{"formula": "Na4Zn3(AsO4)3Cl", "sg": "P-43n", "xc": "r2SCAN, static, by perturbation theory", "powder-averaged static d [pm/V]": 0.74, "largest static d for like polarisations [pm/V]": 1.01}